[r2SCAN] AcMg2In2 (I4/mmm): energy above the hull (EAH) = 0.0 meV per atom, cohesive energy (E_coh) = 2.82 eV/atom, density of states at the Fermi level = 0.32 per eV per atom, bare electronic specific heat coefficient γ = 3.75 mJ/(mol K²), crystallographic density Dx = 6.00 g/cc, energy of formation including the spin-orbit interaction = -0.470 eV/atom
[r2SCAN] 3C-SiC (F-43m): constant-volume heat capacity (Cv, 50 K) = 0.4 J/(mol K), constant-volume heat capacity (Cv, 100 K) = 4.2 J/(mol K), constant-volume heat capacity (Cv, 200 K) = 16.0 J/(mol K), constant-volume heat capacity (Cv, 298 K) = 26.4 J/(mol K), constant-volume heat capacity (Cv, 600 K) = 41.4 J/(mol K), constant-volume heat capacity (Cv, 1000 K) = 46.6 J/(mol K); vs measured: heat capacity 27 J/(mol K) (3C, 298 K)
[r2SCAN] Hf2Cr4Ge5 (Ibam): energy above the hull (EAH) = 4 meV per atom, cohesive energy (E_coh) = 4.48 eV/atom, density of states at the Fermi level = 0.56 per eV per atom, bare electronic specific heat coefficient γ = 14.5 mJ/(mol K²), crystallographic density Dx = 8.91 g/cc, energy of formation including the spin-orbit interaction = -0.290 eV/atom
[r2SCAN] Mg2NiAg (P4/mmm): energy above the hull (EAH) = 86 meV per atom, cohesive energy (E_coh) = 2.83 eV/atom, density of states at the Fermi level = 0.43 per eV per atom, bare electronic specific heat coefficient γ = 4.04 mJ/(mol K²), crystallographic density Dx = 5.61 g/cc
[r2SCAN] TaNi7P2 (I4/mmm): energy above the hull (EAH) = 33 meV per atom, cohesive energy (E_coh) = 5.16 eV/atom, density of states at the Fermi level = 0.76 per eV per atom, bare electronic specific heat coefficient γ = 18.0 mJ/(mol K²), crystallographic density Dx = 9.16 g/cc, energy of formation including the spin-orbit interaction = -0.431 eV/atom
[r2SCAN] Pr2Ni3Ge5 (Ibam): energy above the hull (EAH) = 12 meV per atom, density of states at the Fermi level = 0.30 per eV per atom, bare electronic specific heat coefficient γ = 7.1 mJ/(mol K²), crystallographic density Dx = 7.89 g/cc
[r2SCAN] YZrFe10 (Pmmm): energy above the hull (EAH) = 59 meV per atom, cohesive energy (E_coh) = 4.71 eV/atom, density of states at the Fermi level = 0.57 per eV per atom, bare electronic specific heat coefficient γ = 16.1 mJ/(mol K²), crystallographic density Dx = 7.10 g/cc
[PBEsol+DMFT] TiWMn4 (F-43m): linear specific heat coefficient γ = 32.928 mJ/(mol K²)
[PBEsol+DMFT] MoWO5 (Amm2): linear specific heat coefficient γ = 8.848 mJ/(mol K²)
[PBEsol+DMFT] Co2IrNi3Ga2 (P-4m2), +1.5% biaxial strain in the (001) plane: linear specific heat coefficient γ = 106.40 mJ/(mol K²)
[r2SCAN] VNi2Pt5 (Pbam): energy above the hull (EAH) = 41 meV per atom, cohesive energy (E_coh) = 5.59 eV/atom, density of states at the Fermi level = 0.97 per eV per atom, bare electronic specific heat coefficient γ = 18.40 mJ/(mol K²), crystallographic density Dx = 17.04 g/cc, energy of formation including the spin-orbit interaction = -0.281 eV/atom
[r2SCAN] Na2CrPuSe4 (P2/m): energy above the hull (EAH) = 66 meV per atom, cohesive energy (E_coh) = 3.76 eV/atom, density of states at the Fermi level = 0.12 per eV per atom, bare electronic specific heat coefficient γ = 2.16 mJ/(mol K²), crystallographic density Dx = 5.70 g/cc, energy of formation including the spin-orbit interaction = -1.379 eV/atom
[r2SCAN+rVV10] KBr2Cl4 (I-42d): energy above the hull (EAH) = 88 meV per atom, cohesive energy (E_coh) = 2.00 eV/atom, density of states at the Fermi level = 0.57 per eV per atom, bare electronic specific heat coefficient γ = 9.38 mJ/(mol K²), crystallographic density Dx = 2.68 g/cc
[r2SCAN] Ta2NbPd (P4/mmm): energy above the hull (EAH) = 83 meV per atom, cohesive energy (E_coh) = 6.74 eV/atom, density of states at the Fermi level = 0.93 per eV per atom, bare electronic specific heat coefficient γ = 8.80 mJ/(mol K²), crystallographic density Dx = 13.54 g/cc, energy of formation including the spin-orbit interaction = -0.127 eV/atom
[r2SCAN] Th2FeB10 (Pbam): energy above the hull (EAH) = 0.0 meV per atom, cohesive energy (E_coh) = 6.65 eV/atom, density of states at the Fermi level = 0.22 per eV per atom, bare electronic specific heat coefficient γ = 6.9 mJ/(mol K²), crystallographic density Dx = 7.90 g/cc, energy of formation including the spin-orbit interaction = -0.611 eV/atom
[r2SCAN] SrCu(OH)4·H2O (P2/c): constant-volume heat capacity (Cv, 50 K) = 35 J/(mol K), constant-volume heat capacity (Cv, 100 K) = 84 J/(mol K), constant-volume heat capacity (Cv, 200 K) = 150 J/(mol K), constant-volume heat capacity (Cv, 298 K) = 188 J/(mol K), constant-volume heat capacity (Cv, 600 K) = 240 J/(mol K), constant-volume heat capacity (Cv, 1000 K) = 268 J/(mol K)
[r2SCAN] Co6NiPd (C2/m): energy above the hull (EAH) = 48 meV per atom, cohesive energy (E_coh) = 4.61 eV/atom, density of states at the Fermi level = 0.62 per eV per atom, bare electronic specific heat coefficient γ = 11.60 mJ/(mol K²), crystallographic density Dx = 9.48 g/cc
[PET-MAD, harmonic, on a structure that the potential relaxed and DFT didn't] PtGa2SiS6 (P-1): first phononic band gap edge ratio from a machine-learned interatomic potential (upper/lower, 1 when there is no gap) = 1.05, EZP (ML potential) = 46.0 meV per atom, vibrational entropy at 298 K from a machine-learning potential = 268 J/(mol K)
[r2SCAN] MnPd14Au (P4/mmm): energy above the hull (EAH) = 4 meV per atom, cohesive energy (E_coh) = 4.11 eV/atom, density of states at the Fermi level = 1.11 per eV per atom, bare electronic specific heat coefficient γ = 42.1 mJ/(mol K²), crystallographic density Dx = 11.97 g/cc, energy of formation including the spin-orbit interaction = -0.111 eV/atom
[PBEsol+DMFT] Ir3Co5 (Pmm2): linear specific heat coefficient γ = 75.792 mJ/(mol K²)
[r2SCAN] CaMgPd5P2 (P4/mmm): energy above the hull (EAH) = 0.0 meV per atom, cohesive energy (E_coh) = 4.30 eV/atom, density of states at the Fermi level = 0.23 per eV per atom, bare electronic specific heat coefficient γ = 4.95 mJ/(mol K²), crystallographic density Dx = 7.71 g/cc
[r2SCAN] SrMg2Pt (Cmcm): constant-volume heat capacity (Cv, 50 K) = 37.6 J/(mol K), constant-volume heat capacity (Cv, 100 K) = 68.4 J/(mol K), constant-volume heat capacity (Cv, 200 K) = 89.2 J/(mol K), constant-volume heat capacity (Cv, 298 K) = 94.8 J/(mol K), constant-volume heat capacity (Cv, 600 K) = 98.4 J/(mol K), constant-volume heat capacity (Cv, 1000 K) = 99.2 J/(mol K)
[r2SCAN] La3In2 (Immm): energy above the hull (EAH) = 17 meV per atom, cohesive energy (E_coh) = 3.87 eV/atom, density of states at the Fermi level = 0.74 per eV per atom, bare electronic specific heat coefficient γ = 8.65 mJ/(mol K²), crystallographic density Dx = 6.67 g/cc
[r2SCAN+rVV10] MnTiTe3 (R-3): energy above the hull (EAH) = 66 meV per atom, cohesive energy (E_coh) = 3.84 eV/atom, density of states at the Fermi level = 0.09 per eV per atom, bare electronic specific heat coefficient γ = 1.10 mJ/(mol K²), crystallographic density Dx = 6.12 g/cc, energy of formation including the spin-orbit interaction = -0.653 eV/atom
[r2SCAN, harmonic] Ti5Be2B8 (Amm2), element: Ti: r2SCAN ratio of the top to the bottom of the first phonon gap (1 if gapless) = 1.12, zero-point energy (ZPE) calculated with r2SCAN = 97.7 meV per atom, DFT (r2SCAN) vibrational entropy at T = 298 K = 153 J/(mol K), Ti phonon band center from r2SCAN = 299 cm^-1, average force constant of the Ti atoms from the r2SCAN meta-GGA = 269 N/m, 1D u_rms(Ti) at 0 K (r2SCAN) = 0.0354 Å
[r2SCAN] Ca2Rh5Ge4 (Fmmm): energy above the hull (EAH) = 64 meV per atom, cohesive energy (E_coh) = 5.01 eV/atom, density of states at the Fermi level = 0.45 per eV per atom, bare electronic specific heat coefficient γ = 11.7 mJ/(mol K²), crystallographic density Dx = 7.38 g/cc
[r2SCAN] CaIr4Si3 (P4/mmm): energy above the hull (EAH) = 37 meV per atom, cohesive energy (E_coh) = 6.42 eV/atom, density of states at the Fermi level = 0.33 per eV per atom, bare electronic specific heat coefficient γ = 6.24 mJ/(mol K²), crystallographic density Dx = 11.67 g/cc, energy of formation including the spin-orbit interaction = -0.824 eV/atom
[r2SCAN] MgMn4Pd5 (Pmmm): energy above the hull (EAH) = 11 meV per atom, cohesive energy (E_coh) = 4.08 eV/atom, density of states at the Fermi level = 0.19 per eV per atom, bare electronic specific heat coefficient γ = 4.4 mJ/(mol K²), crystallographic density Dx = 8.63 g/cc
[r2SCAN] Li2PdIn (F-43m): energy above the hull (EAH) = 0.0 meV per atom, cohesive energy (E_coh) = 2.93 eV/atom, density of states at the Fermi level = 0.35 per eV per atom, bare electronic specific heat coefficient γ = 3.32 mJ/(mol K²), crystallographic density Dx = 6.08 g/cc
[a learned potential, harmonic, on a structure that the potential relaxed and DFT didn't] Na5Mn2AlF12 (P-1): first phononic band gap edge ratio from a machine-learned interatomic potential (upper/lower, 1 when there is no gap) = 1.03, EZP (ML potential) = 48.6 meV per atom, vibrational entropy at 298 K from a machine-learning potential = 506 J/(mol K)
[r2SCAN] β-WB (Cmcm): energy above the hull (EAH) = 15 meV per atom, cohesive energy (E_coh) = 7.44 eV/atom, density of states at the Fermi level = 0.38 per eV per atom, bare electronic specific heat coefficient γ = 1.80 mJ/(mol K²), crystallographic density Dx = 15.62 g/cc, energy of formation including the spin-orbit interaction = -0.341 eV/atom; vs measured: density 16 g/cm³ (β); WB (I41/amd): Sommerfeld coefficient 2.12 mJ/(mol K²); WB (tetragonal, I41/amd): cohesive energy 7.73 eV per atom (atomization energy from thermochemical data at 298 K), formation enthalpy -66.1 kJ/mol, or -0.343 eV/atom (298 K)
[PBEsol+DMFT] ZrHf4Co (P4/mmm), +2.4% uniaxial strain along [001]: linear specific heat coefficient γ = 19.158 mJ/(mol K²)